DFT results

| crystal | space group | system | method | average nearest-neighbor distance [Å] | distance between the top and bottom atomic planes of the slab [Å] | minimum interatomic distance [Å] |
|---|---|---|---|---|---|---|
| Ag4Se5Sn | I4/m | (0 0 1) slab, d_slab = 5.5 Å | r2SCAN | 2.649 | 3.160 | 2.604 |
| La2Se3 | P21/m | (001) surface, 8.4 Å film | HSE06 | 2.860 | 6.594 | 2.808 |
| LaMgRhSi2 | I-4m2 | (1 0 0) slab, d_slab = 6.2 Å | r2SCAN | 2.603 | 4.620 | 2.415 |
| GeSnTe2 | Fdd2 | (1 0 0) slab, d_slab = 19.4 Å | r2SCAN | 2.832 | 17.32 | 2.667 |